DFT results

Within r2SCAN+rVV10, zirconium(IV) bromide (ZrBr4) (No. 15) is found to have a volume of 32.1 Å³/atom.